Simulation summary

formula; space group; method; result; measured
HfZr2Al2; P4/mbm; r2SCAN meta-GGA; "energy above the convex hull 46 meV atom⁻¹; cohesive energy (E_coh) 5.41 eV/atom; density of states at the Fermi level 0.96 per eV per atom; γ_band 11.30 mJ/(mol K²); density ρ 6.80 g/cc; heat of formation with spin-orbit effects included -0.422 eV/atom"; -
Fe3Pd12Cu; P4/mmm; r2SCAN meta-GGA; "energy above the convex hull 19 meV atom⁻¹; cohesive energy (E_coh) 4.33 eV/atom; density of states at the Fermi level 0.70 per eV per atom; γ_band 26.6 mJ/(mol K²); density ρ 10.92 g/cc"; -
Sn4Se3S2; C2/m; r2SCAN+rVV10; "energy above the convex hull 73 meV atom⁻¹; cohesive energy (E_coh) 3.54 eV/atom; density of states at the Fermi level 0.34 per eV per atom; γ_band 7.20 mJ/(mol K²); density ρ 5.42 g/cc; heat of formation with spin-orbit effects included -0.411 eV/atom"; -
HfZr2Ni3PdAs4; Pm; r2SCAN meta-GGA; "energy above the convex hull 38 meV atom⁻¹; cohesive energy (E_coh) 5.14 eV/atom; density of states at the Fermi level 0.14 per eV per atom; γ_band 3.5 mJ/(mol K²); density ρ 8.54 g/cc; heat of formation with spin-orbit effects included -0.844 eV/atom"; -
LiCrAsO; Pmma; r2SCAN meta-GGA; "energy above the convex hull 220 meV atom⁻¹; cohesive energy (E_coh) 3.93 eV/atom; density of states at the Fermi level 0.10 per eV per atom; γ_band 0.96 mJ/(mol K²); density ρ 4.40 g/cc"; -
Au2AgIn; Pmmn; r2SCAN meta-GGA; "energy above the convex hull 20 meV atom⁻¹; cohesive energy (E_coh) 3.19 eV/atom; density of states at the Fermi level 0.28 per eV per atom; γ_band 2.64 mJ/(mol K²); density ρ 13.92 g/cc; heat of formation with spin-orbit effects included -0.157 eV/atom"; -
Sc2RhPdGa4; Amm2; r2SCAN meta-GGA; "energy above the convex hull 12 meV atom⁻¹; cohesive energy (E_coh) 4.42 eV/atom; density of states at the Fermi level 0.51 per eV per atom; γ_band 9.52 mJ/(mol K²); density ρ 7.21 g/cc"; -
RbAl2Br8; C2/m; r2SCAN+rVV10; "energy above the convex hull 82 meV atom⁻¹; cohesive energy (E_coh) 3.07 eV/atom; density of states at the Fermi level 0.29 per eV per atom; γ_band 7.6 mJ/(mol K²); density ρ 3.47 g/cc"; -
CrFePd14; P4/mmm; r2SCAN meta-GGA; "energy above the convex hull 12 meV atom⁻¹; cohesive energy (E_coh) 4.19 eV/atom; density of states at the Fermi level 1.07 per eV per atom; γ_band 40.5 mJ/(mol K²); density ρ 11.24 g/cc"; -
Fe3CoRh2; Cmmm; r2SCAN meta-GGA; "energy above the convex hull 16 meV atom⁻¹; cohesive energy (E_coh) 5.15 eV/atom; density of states at the Fermi level 0.72 per eV per atom; γ_band 10.14 mJ/(mol K²); density ρ 9.36 g/cc"; -
CuP2; C2/c; r2SCAN meta-GGA; "energy above the convex hull 104 meV atom⁻¹; cohesive energy (E_coh) 3.62 eV/atom; density of states at the Fermi level 0.36 per eV per atom; γ_band 2.52 mJ/(mol K²); density ρ 4.36 g/cc"; CuP2 (CuP2 type, P21/c): density = 4.2 g/cm³ (298 K)
Y3IrPd2; Cmmm; r2SCAN meta-GGA; "energy above the convex hull 18 meV atom⁻¹; cohesive energy (E_coh) 5.52 eV/atom; density of states at the Fermi level 0.51 per eV per atom; γ_band 7.20 mJ/(mol K²); density ρ 8.90 g/cc; heat of formation with spin-orbit effects included -0.894 eV/atom"; -